With r2SCAN+rVV10, we obtain for FrLaS2 (R-3m) a hole mass (in the ab plane) of 1.4 m_e and a hole mass (along c) of 1.5 m_e. Calculations on oxovanadium(V) phosphate (P4/n) with r2SCAN+rVV10 yield a hole mass (in the ab plane) of 1.7 m_e and a hole mass (along c) of 5.1 m_e. Calculations on K2AuBi (Cmcm) with r2SCAN+rVV10 yield a hole mass (along c) of 1.1 m_e, a hole mass (along b) of 1.4 m_e and a hole mass (along a) of 2.1 m_e. Calculations on C12H14O6 (P2_1/c) with r2SCAN+rVV10 yield a hole mass (at 3° from a) of 22 m_e. Calculations on MoSeCl3 (C2/c) with r2SCAN+U+rVV10 yield a hole mass (at 19° from c) of 5.9 m_e, a hole mass (at 19° from the normal to the bc plane) of 11 m_e and a hole mass (along b) of 19 m_e. Calculations on cesium metazirconate (Cmcm) with r2SCAN meta-GGA yield a hole mass (along c) of 2.0 m_e, a hole mass (along b) of 5.9 m_e and a hole mass (along a) of 13 m_e. Calculations on Cd2P6O17 (P2_1/c) with r2SCAN meta-GGA yield a hole mass (normal to the ab plane) of 2.3 m_e and a hole mass (along a) of 13 m_e. Calculations on YBi2InO6 (P2_1/c) with r2SCAN meta-GGA yield a hole mass (along b) of 2.2 m_e, a hole mass (at 7° from c) of 3.1 m_e and a hole mass (at 7° from the normal to the bc plane) of 9.1 m_e. Calculations on LiTlFeCl5 (C2/c) with r2SCAN+U+rVV10 yield a hole mass (along b) of 3.6 m_e, a hole mass (at 10° from [101]) of 5.0 m_e and a hole mass (at 8° from [10−1]) of 12 m_e. With r2SCAN+rVV10, we obtain for C19H16ClNO (P-1) a hole mass (at 6° from [101]) of 0.87 m_e, a hole mass (at 22° from [11−1]) of 4.4 m_e and a hole mass (at 20° from [1−10]) of 7.1 m_e. Calculations on CsCuICl6 (P1) with r2SCAN+rVV10 yield a hole mass (at 12° from the normal to the ab plane) of 2.5 m_e, a hole mass (at 13° from b) of 9.4 m_e and a hole mass (at 7° from the normal to the bc plane) of 14 m_e. Calculations on Sr2NbN3 (C2/c) with r2SCAN meta-GGA yield a hole mass (at 40° from a) of 1.4 m_e, a hole mass (at 40° from the normal to the ab plane) of 3.9 m_e and a hole mass (along b) of 5.3 m_e. Calculations on K3LiCr2O8 (P-3m1) with r2SCAN meta-GGA yield a hole mass (in the ab plane) of 3.8 m_e and a hole mass (along c) of 6.5 m_e. Calculations on Ac4TiO4Se4 (C2/m) with r2SCAN meta-GGA yield a hole mass (at 6° from the normal to the bc plane) of 0.70 m_e, a hole mass (along b) of 6.1 m_e and a hole mass (at 6° from c) of 6.3 m_e. With r2SCAN meta-GGA, we obtain for BaSr3Si2 (Pmc2_1) a hole mass (along a) of 0.13 m_e, a hole mass (along c) of 1.3 m_e and a hole mass (along b) of 1.9 m_e. With r2SCAN+rVV10, we obtain for FrPb2F5 (I4/mmm) a hole mass (in the ab plane) of 0.62 m_e.